Simulation summary

* Hg3AgTe3I (space group Cm, No. 8): HSE06+D3 magnetic moment 0.00 μB/formula unit